Simulation summary

We ran BEEF-vdW on RhCo4 intermetallic (space group I4/mmm) (remark: another spin order may be lower) and found that its net magnetic moment is 7.25 μB/formula unit.

When LiBC (space group P63/mmc) is calculated with r2SCAN, the magnetic moment is 0.00 μB per formula unit.

When Fe3Ni5 intermetallic (space group Cmmm) is calculated with r2SCAN, the total magnetic moment per formula unit is 12.38 μ_B.

We ran HSE06 on barium ruthenium lead sulfide (Ba2RuPbS6) (space group P4/mmm) (remark: another spin order may be lower) and found that its net moment is 3.11 μB/formula unit.

We ran LDA on VFeCoGe (space group F-43m) and found that its magnetic moment per formula unit is 1.91 μB.

We ran PBE on ε-triiron nitride and found that its total spin moment is 6.20 μB per formula unit.

When K2 N1 O3 Rb1 (space group I4cm) is calculated with r2SCAN, the net magnetisation is 0.00 μB per formula unit.

We ran r2SCAN on KPt2ScO6 (space group C2/m) and found that its total spin moment per formula unit is 0.00 μB.